Calculated properties

Crystal  Space group  Functional  rms Fermi velocity [10⁵ m/s]  Plasma frequency along the a axis [eV]  Unscreened plasma frequency along b [eV]  c-axis plasma frequency [eV]
Cu3Ge (copper germanide)  I4/mmm  r2SCAN  9.17  7.44  7.44  6.27
CsCl-type LuIr  -  r2SCAN  5.65  3.94  3.94  3.94
Zn2GaAl3  P-3m1  r2SCAN  13.30  10.27  10.27  9.61